First-principles data

Within r²SCAN shifted to the HSE06 gap, AsBrO₄Sr₂ (space group #57) is found to have a refractive index in the long-wavelength limit of 1.77, an electronic dielectric constant of 3.13, an optical constant n at 589 nm of 1.79, a long-wavelength Δn of 0.028, an optical birefringence at 589 nm of 0.030 and an Abbe's number of 46.
Within r2SCAN, SrCu2Au10 (space group Fmmm) is found to have a plasma energy of 5.03 eV, a vF,rms of 8.74 ×10⁵ m/s, a figure of merit ρ0λ of 18.0 ×10⁻¹⁶ Ω m², a lowest plasma frequency ωp of 4.88 eV, an ωp,max of 5.29 eV and a resistivity scaling figure of merit ρλ for the best axis of 17.0 ×10⁻¹⁶ Ω m².
A sodium self-interstitial in NaRbS (space group #129) was studied in r²SCAN+rVV10 with HSE06 band edges, where its ε(1+/0) − Ev equals 3.39 eV and its Ec − ε(1+/0) equals 0.08 eV.
Within r2SCAN, Au₄CaY₂Zn (space group #166) is found to have a 4d orbital population per Y atom (occupied states) of 2.4, a band center ε_4d − EF of occupied Y states of -2.71 eV, a 5d orbital population per Au atom (occupied states) of 9.7, a band center ε_5d − EF of occupied Au states of -4.90 eV, a 3d orbital population per Zn atom (occupied states) of 10 and a band center ε_3d − EF of occupied Zn states of -7.30 eV.
Within r2SCAN, Cr₂Cs₂N₂O₁₅U (space group #2) is found to have a r²SCAN energy gap without spin-orbit interaction of 2.60 eV.
triplite (FMn₂O₄P) was studied in r²SCAN+U, where its calculated E_gap equals 3.6 eV.
Within HSE06 with spin–orbit coupling, electrons in Sr3YRhO6 (space group R-3c) is found to have a S (900 K, doping 1e+18 cm⁻³) of -852 μV K⁻¹, a S (900 K, doping 1e+19 cm⁻³) of -653 μV K⁻¹, a S (900 K, doping 1e+20 cm⁻³) of -455 μV K⁻¹ and a S (900 K, doping 1e+21 cm⁻³) of -257 μV K⁻¹.
Ca₃Sb₂Y (space group #71) was studied in r²SCAN+rVV10, where its E_f equals -1.0 eV per atom.